Calculated properties

r²SCAN+rVV10, from the Fermi surface gives Sb<sub>4</sub>AsTe<sub>7</sub> (P-3m1) a mean plasma energy ħω_p of 2.12 eV.